According to r2SCAN, tetragonal B2AsN [#115] (+1.5% biaxial strain in the (001) plane) has a softest optical mode frequency at q = 0 (negative if unstable) of 313.2 cm-1.
At the PBEsol level, rhombohedral Hg2Cd3S4Se [#160] (+2% biaxial strain in the (0001) plane) shows a softest optical mode frequency at q = 0 (negative if unstable) of 21.38 cm-1.
According to PET-MAD-S 1.6 (machine-learned potential), tetragonal Ti3MoAl2 [#123] has a softest optical mode frequency at q = 0 (negative if unstable) of 121.8 cm-1.
At the r2SCAN level, Zn2Hg2SeTe3 [P3m1] (-2.4% biaxial strain in the (10-10) plane) shows a softest optical mode frequency at q = 0 (negative if unstable) of 15.80 cm-1.
According to PBEsol, Sc2PdRh [P4/mmm] has a softest optical mode frequency at q = 0 (negative if unstable) of 100.5 cm-1, an ab-plane electron-phonon resistivity at room temperature of 11.41 uOhm cm, a c-axis ρe-ph at room temperature of 6.501 uOhm cm, an EPC constant λ of 0.217 and an electronic mean free path at room temperature of 12.50 nm.
At the PET-OMat-S (machine-learned potential) level, orthorhombic CdPtSn2O6 [#65] (at 3 GPa) shows a softest optical mode frequency at q = 0 (negative if unstable) of 67.30 cm-1.
According to r2SCAN, tetragonal CaMg2Ag2 [#139] (+1% biaxial strain in the (100) plane) has a softest optical mode frequency at q = 0 (negative if unstable) of 80.92 cm-1.
According to r²SCAN+D3(BJ), monoclinic LiYCl4 [#12] (+1% uniaxial strain along [010]) has a softest optical mode frequency at q = 0 (negative if unstable) of 70.71 cm-1.
According to r²SCAN+D3(BJ), trigonal Ti2PtS4Se2 [#156] (on the lattice of Hf2PtS4Se2) has a softest optical mode frequency at q = 0 (negative if unstable) of 18.09 cm-1.
According to rev-vdW-DF2, alpha-PbO [#129] (-3% uniaxial strain along [001]) has a softest optical mode frequency at q = 0 (negative if unstable) of 83.08 cm-1, a directionally averaged lattice thermal conductivity κL at room temperature of 6.679 W/(m K), a basal-plane (⊥ c) lattice thermal conductivity at room temperature of 9.184 W/(m K), a c-axis phonon thermal conductivity κph at room temperature of 1.669 W/(m K) and an average lattice thermal conductivity of the isotopically pure crystal at room temperature of 6.687 W/(m K). In experiments on unstrained PbO (phase not stated), the thermal conductivity is 2.77 W/(m K) (ceramic, 311 K, bulk density 7.98 g/cm3, not fully dense) and the thermal conductivity is 2.9 W/(m K) (polycrystal, 311 K).
At the r2SCAN level, trigonal ZnS [#156] shows a softest optical mode frequency at q = 0 (negative if unstable) of 27.97 cm-1, a one-third of the trace of the high-frequency dielectric tensor of 5.423, a static refractive index n(0) averaged over directions of 2.329 and an extraordinary minus ordinary refractive index of 0.004. In the lab, ZnS (phase not stated) shows an electronic permittivity of 5.13 (single crystal, square of refractive index extrapolated to long wavelength, prism refraction) and a refractive index of 2.356 (Ag-activated). In the lab, ZnS (wurtzite, P63mc) shows a size of the birefringence of 0.004 (single crystal, at 1400 nm).
At the optB88-vdW level, D022 HfAl3 [I4/mmm] shows a softest optical mode frequency at q = 0 (negative if unstable) of 122.4 cm-1.
According to r2SCAN, rhombohedral Cu5Pd [#155] has a softest optical mode frequency at q = 0 (negative if unstable) of 95.08 cm-1.
According to PBEsol, ferroelectric orthorhombic HfO2 has a softest optical mode frequency at q = 0 (negative if unstable) of 120.0 cm-1, a directionally averaged lattice thermal conductivity κL at room temperature of 11.42 W/(m K) and an average lattice thermal conductivity of the isotopically pure crystal at room temperature of 11.46 W/(m K). When HfO2 (phase not stated) is measured, the thermal conductivity is 1.7 W/(m K) (298 K, typical insulator ceramic, specific gravity 9.0).
At the HSE06+D3 level, rhombohedral Y2CBr2 [#166] (+2.4% shear strain between [11-20] and [0001]) shows a softest optical mode frequency at q = 0 (negative if unstable) of 77.48 cm-1.
At the r2SCAN level, orthorhombic LuWO4 [#65] shows a softest optical mode frequency at q = 0 (negative if unstable) of 51.89 cm-1.